Computed values

ε-FeSi [P2_13, #198] by PET-OMat-S+D3(BJ) (machine-learned potential) → conventional cell volume (8 atoms) 85.20 Å³
ScSiTe3 [P-31m, #162] by rev-vdW-DF2 → cell volume (10 atoms) 302.1 Å³
orthorhombic BaH2 by DFT-HSE06 → volume of the unit cell (Z = 4) 221.4 Å³
EuIr4B4 [P4_2/n, #86] by DFT-PBE → cell volume (Z = 2) 234.9 Å³
ScMoC2 [R-3m, #166] by DFT-r2SCAN → unit-cell volume (hexagonal axes, Z = 3) 133.1 Å³, volume per atom 11.09 Å³
Ca2Cu9Au [Cmmm] by DFT-r2SCAN → conventional cell volume 366.7 Å³, number of formula units Z 2
CaCu5 [P6/mmm, #191] by DFT-r2SCAN → conventional cell volume (Z = 1) 88.44 Å³, volume per atom 14.74 Å³
Cs2MnP2O7 [Cm, #8] by r2SCAN+U → unit cell volume (24 atoms) 482.9 Å³
SnGe3Si2N8 [R3m] by PET-OMat-S (machine-learned potential) → volume of the conventional unit cell (hexagonal axes, 42 atoms) 428.1 Å³
ordered Mg0.25Cd0.25Zn0.5O [Amm2, #38] by DFT (LDA) → unit-cell volume (16 atoms) 208.6 Å³
NbMoPd4 [Pmmm, #47] by DFT-r2SCAN → conventional cell volume (6 atoms) 91.08 Å³, volume per atom 15.18 Å³
TiBi2 [Fddd, #70] by DFT-PBEsol → unit cell volume 1129 Å³, number of atoms in the cell 48